Simulation summary

formula	symmetry	system	functional	CBM depth below vacuum [eV]
(110) SrZnTeO₅ surface	No. 15	terminated by SrO over Zn, from the bulk band edges	r2SCAN	3.42
(101̄0) Ge₃(PO₄)F₃ surface	No. 146	terminated by a half layer of F over Ge (out of GeF), GeO (out of Ge₂O) and O, from the bulk band edges	HSE06	2.19
aluminum orthoarsenate (AlAsO₄)	No. 65	(100) surface plane, film thickness 6.0 Å	r2SCAN+rVV10	8.04
(001) α-barium aluminum pentafluoride surface	-	terminated by 2 F over Ba, from the bulk band edges	r2SCAN	-0.94